Simulation summary

## Na₂ZnPbSn₄ (space group P1), temperature: 600, carriers: holes, doping: 19
DFT-r2SCAN results
Fröhlich scattering rate for holes in the pristine material at 600 K: 20.6 per ps
valence-band deformation potential: 2.1 eV
electronic contribution to the dielectric constant as entered in AMSET: 26.1
static dielectric constant used in AMSET: 31.4
effective phonon energy for polar optical scattering: 12 meV

## HgZn3Sb8 (space group P21), temperature: 600, bands: hse06, carriers: holes, doping: 19
AMSET without the carriers' screening of phonons (r2SCAN's bands fitted to HSE06's, with spin-orbit coupling) results
Fröhlich scattering rate for holes in the pristine material at 600 K: 25.6 per ps
Seebeck coefficient calculated with AMSET at 600 K and a hole concentration of 10¹⁹ cm⁻³: 352 μV K⁻¹